vdW-DF-cx run on TaGe (P213) finished: unit cell volume = 133.7 Å³, number of atoms in the cell = 8
r²SCAN run on Re6BeB2 (Fddd) finished: unit cell volume (144 atoms) = 1679 Å³